Computed values

compound; space group; case; functional; result
orthorhombic Ba3Zn2Al2; Pbcm; -; r2SCAN; "barium 5d density of states at the Fermi energy per eV per barium atom 0.76; zinc 3d density of states at the Fermi energy per eV per zinc atom 0.011; aluminum 3p density of states at the Fermi energy per eV per aluminum atom 0.80"
tetragonal Sn3Si7; I-4m2; biaxially strained by -0.5% in the (001) plane; HSE12s; V/N 24 Å³/atom